DFT results

Formula  Space group  Case  Functional  Surface energy σ [J m-2]
tetragonal YNi4As2(211) slab  P42/mnm  Ni-terminated, with NiAs beneath  r²SCAN  1.40